First-principles data

Compound & Symmetry & Method & Result \\
\hline
tetragonal Ti$_2$MnGe$_2$ & P4/mbm, #127 & r²SCAN & magnetic moment at the Ti site -0.46 Bohr magnetons; magnetic moment at the Mn site 3.42 Bohr magnetons \\
TiNbMn2 & P4/mmm & r²SCAN & magnetic moment at the Ti site -0.45 Bohr magnetons; magnetic moment at the Nb site -0.34 Bohr magnetons; magnetic moment at the Mn site 0.86 Bohr magnetons \\